DFT results

Au2Bi [Fd-3m], at 2 GPa by GGA-PBEsol -> lowest zone-center optical phonon frequency (negative if imaginary) 18.20 cm-1, average linear thermal expansion coefficient at 300 K 15.00 10⁻⁶/K, mode-averaged Grüneisen parameter at T = 300 K 3.007, Cp (300 K) 77.34 J/(mol K), absolute entropy at 298.15 K 163.38 J/(mol K)
LuAsO4 [I41/amd] by GGA-PBEsol -> lowest zone-center optical phonon frequency (negative if imaginary) 85.47 cm-1, average linear thermal expansion coefficient at 300 K 3.823 10⁻⁶/K, mode-averaged Grüneisen parameter at T = 300 K 0.669, Cp (300 K) 111.90 J/(mol K), absolute entropy at 298.15 K 120.66 J/(mol K)